Computed values

According to MACE-MPA-0 (machine-learned potential), InB4N3As2 (R3m) (remark: doubtful: it relaxed to a cell whose proportions differ from the given one's by over 8%) has a unit-cell volume (hexagonal axes, 30 atoms) of 319.7 Å³.
According to DFT-r2SCAN, tetragonal Na2RbCsO2 (P4mm) has a unit-cell volume of 115.6 Å³, a number of formula units Z of 1 and a volume per atom of 19.27 Å³.